First-principles data

Task: estimate the r2SCAN+rVV10 result for cesium copper niobium selenide (CsCu₂NbSe₄) [No. 40].
Answer: volume of the unit cell 867.2 Å³ and number of formula units Z 4

Task: estimate the rigid-ion Morse (force field) result for GeO₈Si₃ [No. 5].
Answer: unit cell volume 347.6 Å³ and number of atoms in the cell 24

Task: estimate the PBEsol result for AuCu5In2 [I4/mmm].
Answer: cell volume (16 atoms) 230.6 Å³

Q: What does r2SCAN+U give for strontium cobalt fluoride (SrCoF₅) [No. 14]?
A: The cell volume V is 735.8 Å³ and the number of atoms in the cell is 56.

Q: What does r2SCAN give for scandium platinum tin silicide (Sc₂Pt₄SnSi) [No. 38]?
A: The cell volume V is 276.3 Å³ and the number of formula units Z is 2.

Task: estimate the r2SCAN+rVV10 result for Au₃Br₃ORb₈ [No. 166].
Answer: unit cell volume (hexagonal axes) 1862 Å³ and number of atoms in the cell 45

Task: estimate the r2SCAN+rVV10 result for CsClF6 [R-3m].
Answer: unit-cell volume (hexagonal axes) 406.7 Å³ and number of atoms in the cell 24

Q: What does PBEsol give for strontium gold silicide (SrAuSi) [No. 119]?
A: The unit cell volume is 283.6 Å³ and the number of atoms in the cell is 12.

Q: What does HSE06 give for PbMgS2 [Pmmn]?
A: The cell volume V (Z = 2) is 183.9 Å³.

Task: estimate the r2SCAN result for K₂O₃Te [No. 147].
Answer: volume of the conventional unit cell (Z = 2) 241.6 Å³ and volume per atom 20.13 Å³

Task: estimate the PBEsol result for barium strontium lutetium oxide (BaSr₂Lu₄O₉) [No. 146].
Answer: unit cell volume (hexagonal axes) 733.8 Å³ and number of atoms in the cell 48

Q: What does CHGNet 0.3.0 (machine-learned potential) give for TiGa2 [Cmmm]?
A: The volume of the unit cell is 191.0 Å³ and the number of formula units Z is 4.

Task: estimate the PET-MAD-S 1.6 (machine-learned potential) result for Y3Sc2InN6 [P2/m].
Answer: conventional cell volume 160.3 Å³ and number of formula units Z 1

Task: estimate the PBEsol result for Hg2OS [I-42d].
Answer: cell volume (Z = 4) 339.0 Å³

Task: estimate the PBEsol result for monoclinic O₂Zr.
Answer: volume of the unit cell 139.6 Å³, number of atoms in the cell 12 and volume per atom 11.63 Å³

Q: What does r2SCAN give for BrMg₃N [No. 160]?
A: The volume of the unit cell (hexagonal axes) is 270.8 Å³, the number of formula units Z is 3 and the volume per atom is 18.05 Å³.

Q: What does r2SCAN give for lithium molybdenum nitride (Li₃Mo₂N₄) [No. 166]?
A: The unit cell volume (hexagonal axes) is 267.0 Å³, the number of atoms in the cell is 27 and the volume per atom is 9.890 Å³.

Q: What does SevenNet-l3i5 (machine-learned potential) give for intermetallic MoFe₂Al [No. 225]?
A: The unit cell volume (16 atoms) is 200.7 Å³.

Task: estimate the r2SCAN result for intermetallic PtCd₃ [No. 139].
Answer: unit cell volume 147.8 Å³ and number of formula units Z 2

Q: What does r2SCAN give for sodium silver oxide (NaAgO) [No. 216]?
A: The unit cell volume (12 atoms) is 175.1 Å³ and the volume per atom is 14.59 Å³.

Task: estimate the rev-vdW-DF2 result for tantalum titanium silicide (TaTiSi) [No. 139].
Answer: cell volume (12 atoms) 187.1 Å³

Task: estimate the r2SCAN result for Ni3PtSi4 [P21/m].
Answer: unit-cell volume (Z = 2) 203.5 Å³ and volume per atom 12.72 Å³

Q: What does MACE-MPA-0 (machine-learned potential) give for BaCaTi2O6 [Pmm2]?
A: The conventional cell volume is 126.9 Å³ and the number of atoms in the cell is 10.

Task: estimate the PBE result for half-Heusler HfNiSn [No. 216].
Answer: unit cell volume (Z = 4) 228.9 Å³